r²SCAN run on Pr3Cu4Sn4 (Immm, No. 71) finished: ħω_p = 3.0 eV, r.m.s. band velocity at the Fermi level = 0.60 ×10⁶ m/s, total density of states at EF (spin up + spin down) = 0.20 per eV per atom, electron-phonon coupling parameter λep = 0.19, transport electron-phonon coupling constant = 0.19, λtr-weighted median phonon energy = 12 meV